AgGaSnSe4 (I-4, tetragonal)
functional: r2SCAN
theoretical energy band gap: 1.35 eV
experiment: AgGaSnSe4 (tetragonal): band gap 1.7 eV